{"compound": "BeMgTe2 (101)", "space_group": "I-42d", "system": "a half layer of Te termination above Mg, from the bulk band edges", "method": "r2SCAN+rVV10", "surface electron affinity [eV]": 3.74}
{"compound": "NbSbSe4", "space_group": "C2/m", "method": "r2SCAN+rVV10", "shear modulus [GPa]": 23.4, "Young's modulus [GPa]": 57.2, "Poisson ratio": 0.22, "density [g/cm³]": 5.79, "hydrostatic bulk modulus [GPa]": 27.8, "universal anisotropy index": 3.3}
{"compound": "ZnRh2Sr3", "space_group": "R-3c", "method": "DFT (r2SCAN)", "unscreened plasma energy of free electrons [eV]": 2.77, "least unscreened plasma energy over polarisations [eV]": 1.99, "lowest plasmon [eV]": 7.59, "plasmonic quality −ε1/ε2 at 633 nm": 0.05, "sunlight absorbed by an opaque piece [%]": 51, "daylight through a 10 nm film [%]": 42}
{"compound": "HgSr4I8", "space_group": "Cm", "method": "r2SCAN+rVV10", "formation energy [eV/atom]": -1.73}